Calculated properties

spinel CoFe2O4 (space group Fd-3m, no. 227), neutral vacancy on the O sublattice, O-rich | r2SCAN+U | ΔM_net: -2 μB